When CrSbO4 (Cmmm) is calculated with r2SCAN+U, the total spin moment is 0.00 μB per formula unit.